tetragonal Ti₄Ru₅Sn (P4/mmm, No. 123) by DFT (r2SCAN) -> DOS at the Fermi level 0.15 per eV per atom
orthorhombic YAsSe (Pnma, No. 62) by DFT (r2SCAN) -> DOS at the Fermi level 0.005 per eV per atom
Ba2NiCuIn6 (R-3m) by DFT (r2SCAN) -> DOS at the Fermi level 0.38 per eV per atom
hexagonal PuRhGa (P-62m, No. 189) by DFT (r2SCAN) -> DOS at the Fermi level 1.06 per eV per atom